Ca2In (Pnma), (001) surface, ending in Ca over In by r²SCAN -> WF 2.66 eV
orthorhombic Ru5Si3(110) covered by α-Al(110) by r2SCAN+rVV10 -> ideal work of separation 4.25 J/m², shortest interatomic distance across the interface 2.36 Å, work function difference (film minus the substrate) -0.518 eV
hexagonal CN2Sn (P6_3/mmc) by HSE06 (remark: doubtful) -> calculated minimum direct energy gap 2.210 eV
monoclinic HfNb4SbSi2 (C2/m) by r²SCAN -> mean formation energy of a set of vacancies 2.03 eV